Computed values

r2SCAN+rVV10 run on ordered Hg₀.₂Cd₀.₈Te (space group R3m, No. 160) finished: bulk modulus B = 43 GPa
r2SCAN+rVV10 run on C₁₄H₁₈CdO₁₂S₂ (space group P-1, No. 2) finished: bulk modulus B = 26 GPa
r2SCAN+rVV10 run on ZnSn₂As₂ (space group R-3m, No. 166) finished: bulk modulus B = 61 GPa
r2SCAN+rVV10 run on CsSbH₂Cl₈ (space group P-1, No. 2) finished: bulk modulus B = 11 GPa
r2SCAN run on Na₂AlSi₃O₈(OH) (space group P-1, No. 2) finished: bulk modulus B = 55 GPa
GFN1-xTB (tight binding) run on ordered AlP₀.₂₅As₀.₇₅ (space group Amm2, No. 38) finished: bulk modulus B = 68 GPa
r2SCAN run on La₃Au₂Ge₂ (space group C2/m, No. 12) finished: bulk modulus B = 70 GPa
r2SCAN run on BaLa₂Mg₃ (space group P4/mmm, No. 123) finished: bulk modulus B = 27 GPa
PBEsol run on LuVN2 (space group P63/mmc), on the lattice of LuNbN2 finished: bulk modulus B = 163 GPa
r2SCAN run on Sr₃BCNCl₂ (space group Pnma, No. 62) finished: bulk modulus B = 49 GPa
r2SCAN+U run on alpha-NiMoO₄ (space group C2/m, No. 12) finished: bulk modulus B = 138 GPa
PBEsol run on Y6NiPdAg4 (space group C2/m) finished: bulk modulus B = 82 GPa